Task: estimate the r2SCAN+rVV10 result for BaInBi2 (P4/nmm).
Answer: electronic density of states at the Fermi level N(E_F) 0.37 per eV per atom